| Crystal | Space group | System | Method | Work function φ [eV] |
|---|---|---|---|---|
| Nb3CrB7(100) surface | Cmcm, orthorhombic | Nb3CrB7 termination above Nb3CrB7 | r2SCAN | 4.8 |